{"compound": "Pt2CaBa2", "space_group": "P4/mbm", "method": "DFT-r2SCAN", "DOS at the Fermi level [per eV per atom]": 0.23}
{"compound": "Sc2Hf2Zr", "space_group": "Cmcm", "method": "DFT-r2SCAN", "DOS at the Fermi level [per eV per atom]": 1.36}
{"compound": "Hf2Co2Al", "space_group": "Immm", "method": "DFT-r2SCAN", "DOS at the Fermi level [per eV per atom]": 0.53}
{"compound": "Cu2RuY3", "space_group": "P4/mmm", "method": "DFT-r2SCAN", "DOS at the Fermi level [per eV per atom]": 0.57}
{"compound": "MnNi6As", "space_group": "P4/mmm", "method": "DFT-r2SCAN", "DOS at the Fermi level [per eV per atom]": 0.55}
{"compound": "FeMnTe4", "space_group": "C2/m", "method": "r2SCAN+rVV10", "DOS at the Fermi level [per eV per atom]": 0.47}
{"compound": "Ir3LaP", "space_group": "I4mm", "method": "DFT-r2SCAN", "DOS at the Fermi level [per eV per atom]": 0.50}
{"compound": "W3Nb2Ta4", "space_group": "P-3m1", "method": "DFT-r2SCAN", "DOS at the Fermi level [per eV per atom]": 0.93}
{"compound": "U2MnK2Se6", "space_group": "C2/m", "method": "r2SCAN+rVV10", "DOS at the Fermi level [per eV per atom]": 0.23}
{"compound": "GaCuPtRh", "space_group": "F-43m", "method": "DFT-r2SCAN", "DOS at the Fermi level [per eV per atom]": 0.33}
{"compound": "simple cubic Sb", "method": "r2SCAN+rVV10", "DOS at the Fermi level [per eV per atom]": 0.46}
{"compound": "PtMgSc", "space_group": "Pnma", "method": "DFT-r2SCAN", "DOS at the Fermi level [per eV per atom]": 0.48}
{"compound": "VRh2Ge", "space_group": "Cmcm", "method": "DFT-r2SCAN", "DOS at the Fermi level [per eV per atom]": 0.62}
{"compound": "IrSi2", "space_group": "Cmce", "method": "DFT-r2SCAN", "DOS at the Fermi level [per eV per atom]": 0.16}
{"compound": "PdPt3Sb2", "space_group": "C2/m", "method": "DFT-r2SCAN", "DOS at the Fermi level [per eV per atom]": 0.34}
{"compound": "AuCuSc2", "space_group": "Fm-3m", "method": "DFT-r2SCAN", "DOS at the Fermi level [per eV per atom]": 0.58}
{"compound": "Bi5Ga2In5", "space_group": "C2/m", "method": "r2SCAN+rVV10", "DOS at the Fermi level [per eV per atom]": 0.42}
{"compound": "ZnSr2P", "space_group": "Amm2", "method": "r2SCAN+rVV10", "DOS at the Fermi level [per eV per atom]": 0.32}
{"compound": "Pt4Mg7Ba3", "space_group": "C2/m", "method": "DFT-r2SCAN", "DOS at the Fermi level [per eV per atom]": 0.41}
{"compound": "LiIrSn4", "space_group": "I4/mcm", "method": "DFT-r2SCAN", "DOS at the Fermi level [per eV per atom]": 0.20}
{"compound": "Al2AuY2", "space_group": "P4/mbm", "method": "DFT-r2SCAN", "DOS at the Fermi level [per eV per atom]": 0.66}
{"compound": "Pt3CrV", "space_group": "C2/c", "method": "DFT-r2SCAN", "DOS at the Fermi level [per eV per atom]": 0.72}
{"compound": "GaCoSc2C", "space_group": "P4/mmm", "method": "DFT-r2SCAN", "DOS at the Fermi level [per eV per atom]": 0.49}
{"compound": "CoMnY2Ge2C", "space_group": "Cm", "method": "DFT-r2SCAN", "DOS at the Fermi level [per eV per atom]": 0.43}